Calculated properties

Formula  Theory  Result
SiGe (110) (F-43m) on RuAs2 (010) (Pnnm)  r2SCAN+rVV10  work of separation 2.27 J/m²; shortest distance across 2.41 Å; interface dipole 0.09 eV
BN (0001) (P63/mmc) on SrBi2O4 (100) (C2/m)  r2SCAN+rVV10  work of separation 0.298 J/m²; shortest distance across 3.34 Å; interface dipole -0.0351 eV
LiI (111) (Fm-3m) on MnTe (0001) (P63/mmc), coincidence cell 2  r2SCAN+rVV10  work of separation 0.955 J/m²; shortest distance across 2.92 Å; interface dipole -0.185 eV
Pm-3m CuAu3(100) on Fm-3m TbAs(100), fit 2  r2SCAN+rVV10  work of separation 1.91 J/m²; shortest distance across 2.71 Å; contact potential 0.987 eV
HfSe2 (0001) (P-3m1) on XeF2 (101) (I4/mmm)  r2SCAN+rVV10  work of separation 0.21 J/m²; shortest distance across 3.06 Å; interface dipole -0.03 eV
Nb5Se4 (110) (I4/m) on Ti5Se4 (110) (I4/m), coincidence cell 2  r2SCAN+rVV10  work of separation 1.18 J/m²; shortest distance across 2.44 Å; contact potential 0.275 eV
MoS2 (0001) (R3m) on CeO2 (111) (Fm-3m)  r2SCAN+rVV10  work of separation 0.36 J/m²; shortest distance across 3.01 Å; interface dipole 0.04 eV
Ba3GeO (010) (Pnma) on Cu2ZnSnS4 (001) (I-4)  r2SCAN+rVV10  work of separation 1.84 J/m²; shortest distance across 2.07 Å